Formula & Space group & Case & Theory & Result & measured \\
\hline
CsCaN3O6 & R3 & neutral Ca vacancy, 44-atom cell & r2SCANh & calculated maximum bandgap in the neighbourhood of the Fermi energy 2.302 eV; calculated energy gap between occupied and unoccupied states 0.773 eV; total spin magnetic moment of the cell 2 Bohr magnetons; highest spin magnetic moment among all atomic sites 0.164 Bohr magnetons & - \\
VAl$_4$O$_7$ & Cmcm & niobium-for-vanadium substitution, 1 in 4 & HSE06 & calculated maximum bandgap in the neighbourhood of the Fermi energy 1.123 eV; calculated energy gap between occupied and unoccupied states 1.123 eV; total spin magnetic moment of the cell 12 Bohr magnetons; highest spin magnetic moment among all atomic sites 2.435 Bohr magnetons & - \\
In$_7$GaAs$_8$ & I$\bar{4}$m2 & tin-for-indium substitution (site 3 of 3), 1 in 14 & HSE06 & calculated maximum bandgap in the neighbourhood of the Fermi energy 0.247 eV; calculated energy gap between occupied and unoccupied states 0.000 eV & - \\
chalcopyrite CdGeP$_2$ & I$\bar{4}$2d & selenium-for-germanium substitution, 1 in 8 & DD-RSH-CAM & calculated maximum bandgap in the neighbourhood of the Fermi energy 0.922 eV; calculated energy gap between occupied and unoccupied states 0.922 eV & undoped CdGeP2 (chalcopyrite, I-42d): band gap = 1.72 eV \\